Simulation summary

formula, space group, method, plasmonic FOM (−Re ε/Im ε) at 633 nm, total solar absorptance of an opaque surface [%], VLT (10 nm film) [%], hyperbolic spectral bandwidth Δ(ħω) [eV], avg. Im ε_inter for λ from 800 to 2500 nm
Lu5Ga3O, I4/mcm, DFT-r2SCAN, 0.37, 42, 29, 0.00, 37